{"compound": "Hf4ScTi", "space_group": "Amm2", "system": "under biaxial strain of +2.4% in the (100) plane", "method": "HSE06", "computed E_gap [eV]": 0.0}
{"compound": "Co3TaZn2", "space_group": "Cmmm", "method": "r²SCAN", "d ln μ/d ln V of the magnetic moment μ": 2.12, "hydrostatic bulk modulus [GPa]": 167}
{"compound": "As3Ca4", "space_group": "I-43d", "method": "r2SCAN+rVV10", "K0 [GPa]": 50}
{"compound": "C12H20MnN6O8S2", "space_group": "C2/m", "method": "r2SCAN+rVV10 shifted to the HSE06 gap", "computed absorption onset energy minus bandgap [eV]": 0.29, "direct absorption onset at α = 10 μm⁻¹ [eV]": 4.28, "direct-transition absorption coefficient α(589 nm) [per μm]": 0.00, "ideal solar cell efficiency η (thickness L = 0.5 μm, direct absorption) [%]": 4.2}
{"compound": "AlLa2Ni4Sn3", "space_group": "P-4m2", "method": "r²SCAN", "unsigned quadrupole coupling constant (QCC) of Al [MHz]": 4.47, "highest Al NQR frequency [MHz]": 1.34}
{"compound": "LiSe2Y", "space_group": "I4_1/amd", "system": "cell parameters taken from LiYS2", "method": "r²SCAN", "mean distance to the closest neighbouring atom [Å]": 2.714, "mean distance between the selenium site and the 6 closest atoms [Å]": 2.738}
{"compound": "Ge4La3Ni2Pt2", "space_group": "Immm", "method": "r²SCAN", "n(Pt 5d) per atom summed over filled states": 9.0, "band center ε_5d − EF of occupied Pt states [eV]": -3.50, "n(Ge 4s) per atom summed over filled states": 1.4, "band center ε_4s − EF of occupied Ge states [eV]": -8.93, "n(Ge 4p) per atom summed over filled states": 3.0, "band center ε_4p − EF of occupied Ge states [eV]": -3.01}
{"compound": "As4AuLa2Rh3", "space_group": "P-4m2", "method": "r²SCAN", "cell volume per atom [Å³ per atom]": 19}
{"compound": "Ho3GaO6", "space_group": "Cmc21", "method": "r²SCAN", "theoretical density [g/cm^3]": 8.46, "energy relative to competing phases [meV atom⁻¹]": 0}
{"compound": "C14H10O2N4", "space_group": "P-1", "method": "r2SCAN+rVV10", "mean Bader charge on carbon atoms [e]": 0.48, "mean Bader charge on hydrogen atoms [e]": 0.09, "mean Bader charge on oxygen atoms [e]": -1.19, "mean Bader charge on nitrogen atoms [e]": -1.29}
{"compound": "Ba2CuNRh", "space_group": "P4/mmm", "method": "r2SCAN+rVV10", "real permittivity ε′ at 633 nm": 1.8, "optical dielectric constant (imaginary part, 633 nm)": 13}
{"compound": "Cl4Cs2F2Nb", "space_group": "I4/mmm", "method": "HSE06", "computed direct band gap [eV]": 2.57}
{"compound": "aluminogermanate sodalite Al3Ge3INa4O12", "system": "temperature: 300 K", "method": "r²SCAN", "lattice contribution to the thermal conductivity [W/m·K]": 2.8, "isotopically pure κph [W/m·K]": 2.8, "lattice thermal conductivity at a crystallite size of 100 nm [W/m·K]": 1.8, "lattice thermal diffusivity [mm²/s]": 1.5, "constant-volume heat capacity [MJ/(m³ K)]": 1.81, "mode-heat-capacity-weighted average anharmonic linewidth as a percentage of frequency": 2.6}
{"compound": "Au3C6CoKN6", "space_group": "P312", "method": "r²SCAN", "stiffness matrix element C11 [GPa]": 33.4, "stiffness matrix element C12 [GPa]": 19.8, "stiffness matrix element C13 [GPa]": 51.5, "stiffness matrix element C33 [GPa]": 148, "stiffness matrix element C44 [GPa]": 24.9, "stiffness matrix element C15 [GPa]": -9.3}
{"compound": "BaInMg2Si", "space_group": "I4mm", "method": "r²SCAN", "interband part of Im ε(ω) at a photon energy of 0.5 eV": 9.8, "interband part of Im ε(ω) at a photon energy of 0.75 eV": 7.4, "interband part of Im ε(ω) at a photon energy of 1 eV": 16, "interband part of Im ε(ω) at a photon energy of 1.25 eV": 20, "interband part of Im ε(ω) at a photon energy of 1.5 eV": 21, "interband part of Im ε(ω) at a photon energy of 2 eV": 19}
{"compound": "FeGaN2", "space_group": "I-42d", "method": "r2SCAN+rVV10", "K0 [GPa]": 189}